rhombohedral AlTa<sub>3</sub>(PO<sub>4</sub>)<sub>6</sub> (R3), mobile electrons
functional: HSE06 + SOC
remark: The electrons are so heavy that they may hop rather than move in bands, which the calculation assumes
Seebeck coefficient at 300 K (doping 1e+18 per cm³): -696 μV/K
Seebeck coefficient at 300 K (doping 1e+19 per cm³): -498 μV/K
Seebeck coefficient at 300 K (doping 1e+20 per cm³): -301 μV/K
Seebeck coefficient at 300 K (doping 1e+21 per cm³): -112 μV/K

monoclinic InSb<sub>2</sub>S<sub>4</sub>Cl (C2/m), mobile electrons
functional: r²SCAN + SOC
Seebeck coefficient at 300 K (doping 1e+18 per cm³): -524 μV/K
Seebeck coefficient at 300 K (doping 1e+19 per cm³): -327 μV/K
Seebeck coefficient at 300 K (doping 1e+20 per cm³): -138 μV/K
Seebeck coefficient at 300 K (doping 1e+21 per cm³): -22 μV/K

orthorhombic InOCl (Pmmn), hole-type charge carriers
functional: HSE06 + SOC
Seebeck coefficient at 300 K (doping 1e+18 per cm³): 720 μV/K
Seebeck coefficient at 300 K (doping 1e+19 per cm³): 522 μV/K
Seebeck coefficient at 300 K (doping 1e+20 per cm³): 326 μV/K
Seebeck coefficient at 300 K (doping 1e+21 per cm³): 142 μV/K

rhombohedral Y<sub>2</sub>(CN<sub>2</sub>)<sub>3</sub> (R-3c), mobile electrons
functional: HSE06 + SOC
Seebeck coefficient at 300 K (doping 1e+18 per cm³): -681 μV/K
Seebeck coefficient at 300 K (doping 1e+19 per cm³): -483 μV/K
Seebeck coefficient at 300 K (doping 1e+20 per cm³): -287 μV/K
Seebeck coefficient at 300 K (doping 1e+21 per cm³): -113 μV/K

monoclinic Se<sub>2</sub>S (C2), mobile electrons
functional: r²SCAN + SOC
Seebeck coefficient at 300 K (doping 1e+18 per cm³): -478 μV/K
Seebeck coefficient at 300 K (doping 1e+19 per cm³): -288 μV/K
Seebeck coefficient at 300 K (doping 1e+20 per cm³): -137 μV/K
Seebeck coefficient at 300 K (doping 1e+21 per cm³): -58 μV/K

orthorhombic BaY<sub>2</sub>O<sub>4</sub> (Pnma), mobile electrons
functional: r²SCAN + SOC
Seebeck coefficient at 300 K (doping 1e+18 per cm³): -455 μV/K
Seebeck coefficient at 300 K (doping 1e+19 per cm³): -261 μV/K
Seebeck coefficient at 300 K (doping 1e+20 per cm³): -98 μV/K

tetragonal PtS (P4<sub>2</sub>/m), hole-type charge carriers
functional: r²SCAN + SOC
remark: The undoped crystal's own electrons and holes change the coefficient by 10 μV/K or more up to 10¹⁹ per cm³ at 600 K and up to 10²⁰ at 900 K, and the second set's often at heavier doping and lower temperature too. Those values, of which some even have their sign reversed, hang on the gap, and on giving electrons and holes the same relaxation time. r2SCAN usually makes a gap too narrow. HSE06 gives these bands a gap of 1.19 eV
Seebeck coefficient at 300 K (doping 1e+18 per cm³): 675 μV/K
Seebeck coefficient at 300 K (doping 1e+19 per cm³): 480 μV/K
Seebeck coefficient at 300 K (doping 1e+20 per cm³): 297 μV/K
Seebeck coefficient at 300 K (doping 1e+21 per cm³): 132 μV/K

rhombohedral GeSe (R-3m), hole-type charge carriers
functional: HSE06 + SOC
Seebeck coefficient at 300 K (doping 1e+18 per cm³): 96 μV/K
Seebeck coefficient at 300 K (doping 1e+19 per cm³): 253 μV/K
Seebeck coefficient at 300 K (doping 1e+20 per cm³): 78 μV/K

monoclinic SrPtGeO<sub>5</sub> (C2/c), hole-type charge carriers
functional: r²SCAN + SOC
remark: The undoped crystal's own electrons and holes change the coefficient by 10 μV/K or more up to 10¹⁹ per cm³ at 600 K and up to 10²⁰ at 900 K, and the second set's often at heavier doping and lower temperature too. Those values, of which some even have their sign reversed, hang on the gap, and on giving electrons and holes the same relaxation time. r2SCAN usually makes a gap too narrow. HSE06 gives these bands a gap of 1.90 eV
Seebeck coefficient at 300 K (doping 1e+18 per cm³): 725 μV/K
Seebeck coefficient at 300 K (doping 1e+19 per cm³): 526 μV/K
Seebeck coefficient at 300 K (doping 1e+20 per cm³): 329 μV/K
Seebeck coefficient at 300 K (doping 1e+21 per cm³): 131 μV/K

hexagonal CaAuAs (P6<sub>3</sub>/mmc), mobile electrons
functional: r²SCAN + SOC
remark: The undoped crystal's own electrons and holes change the coefficient by 10 μV/K or more up to 10²⁰ per cm³ at 300 K, up to 10²⁰ at 600 K and up to 10²⁰ at 900 K, and the second set's often at heavier doping and lower temperature too. Those values, of which some even have their sign reversed, hang on the overlap, and on giving electrons and holes the same relaxation time. r2SCAN can close a real gap
Seebeck coefficient at 300 K (doping 1e+18 per cm³): 29 μV/K
Seebeck coefficient at 300 K (doping 1e+19 per cm³): 28 μV/K
Seebeck coefficient at 300 K (doping 1e+20 per cm³): -29 μV/K
Seebeck coefficient at 300 K (doping 1e+21 per cm³): -31 μV/K

orthorhombic Cs<sub>2</sub>Ni<sub>3</sub>Se<sub>4</sub> (Fmmm), mobile electrons
functional: HSE06 + SOC
Seebeck coefficient at 300 K (doping 1e+18 per cm³): -608 μV/K
Seebeck coefficient at 300 K (doping 1e+19 per cm³): -411 μV/K
Seebeck coefficient at 300 K (doping 1e+20 per cm³): -231 μV/K
Seebeck coefficient at 300 K (doping 1e+21 per cm³): -90 μV/K

tetragonal Mg<sub>2</sub>ZnN<sub>2</sub> (I4/mmm), hole-type charge carriers
functional: r²SCAN + SOC
remark: The undoped crystal's own electrons and holes change the coefficient by 10 μV/K or more up to 10¹⁸ per cm³ at 600 K and up to 10¹⁹ at 900 K, and the second set's often at heavier doping and lower temperature too. Those values, of which some even have their sign reversed, hang on the gap, and on giving electrons and holes the same relaxation time. r2SCAN usually makes a gap too narrow. HSE06 gives these bands a gap of 1.33 eV
Seebeck coefficient at 300 K (doping 1e+18 per cm³): 686 μV/K
Seebeck coefficient at 300 K (doping 1e+19 per cm³): 488 μV/K
Seebeck coefficient at 300 K (doping 1e+20 per cm³): 291 μV/K
Seebeck coefficient at 300 K (doping 1e+21 per cm³): 113 μV/K